Computed values

Calculations on La3Al2Si2 (Immm) with r²SCAN yield a mean Bader charge on lanthanum atoms of 1.25 e, a mean Bader charge on aluminum atoms of 0.33 e and a mean Bader charge on silicon atoms of -2.21 e.
Calculations on C26H20O4 (P-1) with r2SCAN+rVV10 yield an electron band mass of 6.50 mₑ.